Computed values

Y5CuAu4 [P4/mmm, no. 123] by r2SCAN meta-GGA → incompressibility 90 GPa
RuFe2ZnC [P4/mmm], at 5 GPa by r2SCAN meta-GGA → magnetization M 0.88 Bohr magnetons per atom
strontium gallate [P21, no. 4], in the SrAl2O4 lattice by r2SCAN meta-GGA → lowest Γ-point phonon frequency excluding acoustic modes (imaginary reported as negative) 76.04 cm-1, direction-averaged optical dielectric constant 3.212, direction-averaged n(0) 1.792
CaPtGe2 [Immm, no. 71] by r2SCAN meta-GGA → D(EF) with spin-orbit interaction 0.30 per eV per atom